Calculated properties

(10-14)-oriented Mg2NCl surface in R-3m
functional: DD-RSH-CAM, as a correction to r2SCAN
surface ionisation energy (DD-RSH-CAM): 5.99 eV
E_vac − E_CBM (DD-RSH-CAM): 1.44 eV

Cu3AsS4 in Pmn2_1, T = 300 K
functional: r2SCAN
heat-carrier mean free path (median): 100 nm
median group velocity of heat-carrying phonons: 2.5 km/s
τ_median of heat-conducting phonons: 32 ps